DFT results

| Compound | Space group | Theory | Log moment slope with log volume | Hydrostatic bulk modulus [GPa] |
|---|---|---|---|---|
| copper manganese oxide (Cu3Mn4O12) | Im-3 | r2SCAN+U | 0.80 | 215 |
| Ti-Co-Cu compound Ti3Co2Cu | P4/mmm | r2SCAN meta-GGA | 1.92 | 150 |
| Cr-Pd-Zn compound Cr3Pd12Zn | P4/mmm | r2SCAN meta-GGA | 0.57 | 169 |
| nickel iridium sulfide (Ni8IrS8) | Fm-3m | r2SCAN meta-GGA | 1.13 | 138 |
| Yb4Os7Ge6 | Im-3m | r2SCAN meta-GGA | 0.27 | 178 |
| titanium rhodium germanide (Ti5Rh6Ge) | P2/m | r2SCAN meta-GGA | 0.45 | 207 |
| W-Fe-Al compound WFe4Al5 | P4/mmm | r2SCAN meta-GGA | 1.00 | 150 |
| La-Al-Sn compound La3Al2Sn2 | Immm | r2SCAN meta-GGA | -0.40 | 59.1 |
| La3Co | Pnma | r2SCAN meta-GGA | 5.78 | 30.5 |
| zirconium iron ruthenium boride (Zr2FeRu5B2) | P4/mbm | r2SCAN meta-GGA | 0.87 | 246 |
| scandium hafnium titanium antimonide (ScHfTi2Sb2) | I4mm | r2SCAN meta-GGA | 1.58 | 107 |
| FeCo3 | Imma | r2SCAN meta-GGA | 0.37 | 205 |